crystal & space group & case & method & remark & surface formation energy [J m⁻²] \\
\hline
Pb2PtO6 & Pnnm & (101) surface & r2SCAN meta-GGA & - & 0.7 \\
Cd$_{4}$OS$_{3}$ & #31 & (010) facet, Cd-terminated, with S beneath & r2SCAN meta-GGA & - & 0.5 \\
Ti$_{2}$Sn & #194 & (0001) facet & r2SCAN meta-GGA & - & 1.6 \\
Sc$_{6}$MnAs$_{2}$ & #189 & (10$\bar{1}$0) facet, slab thickness = 6.2 Å & DFT-LDA & doubtful: it includes the strain energy of another functional's geometry & 1.3 \\